Be2Cd2Se3Te [Pm, no. 6] by optB88-vdW -> calculated electronic band gap 0.54 eV
C6H4INO [P2_1, no. 4] by HSE06+D3(BJ) -> calculated electronic band gap 2.06 eV
HfSnS4 [Pmc2_1, no. 26] by HSE06+D3 -> calculated electronic band gap 1.17 eV
antifluorite Li2S [Fm-3m] by HSE06 -> calculated electronic band gap 4.34 eV
Bi5Mo2O11Cl5 [P-1, no. 2] by HSE06 -> calculated electronic band gap 2.68 eV
rock-salt GeSe [Fm-3m] by HSE06 -> calculated electronic band gap 0.15 eV; vs experiment: GeSe (orthorhombic, Pnma): band gap = 1.16 eV
Sn3SeTe2 [Immm, no. 71], constrained to the Pb3SeTe2 lattice by HSE06 -> calculated electronic band gap 0.25 eV
Sn2Cd2STe2Se [Pm, no. 6] by HSE06 -> calculated electronic band gap 0.00 eV
PtAg3 [Pm-3m] by r2SCAN+SOC -> calculated electronic band gap 0.00 eV
Rb3CuF6 [I4/m] by HSE06 -> calculated electronic band gap 4.31 eV
NaGaGeSe2S2 [C2, no. 5] by B3LYP -> calculated electronic band gap 3.46 eV
ScHfTiB6 [P-6m2, no. 187] by r2SCAN+rVV10 -> calculated electronic band gap 0.00 eV